{"compound": "MgCd2Zn2O5", "space_group": "Imm2", "method": "r²SCAN", "remark": "doubtful", "ε∞ (isotropic average)": 4.828, "directionally averaged long-wavelength refractive index": 2.197}
{"compound": "orthorhombic B₂CoMn", "space_group": "Pmc2₁, No. 26", "system": "at 8 GPa", "method": "PET-OMat-S (machine-learned potential)", "volume per atom [Å3/atom]": 7.8}
{"compound": "Ta3GaN", "space_group": "Cmcm", "method": "r²SCAN", "volume per atom [Å3/atom]": 14.3}
{"compound": "Sr3Zn3Al", "space_group": "C2/m", "system": "(001) surface, ending in SrZn over SrZn, SrZn and SrZn", "method": "r²SCAN", "workfunction [eV]": 2.71}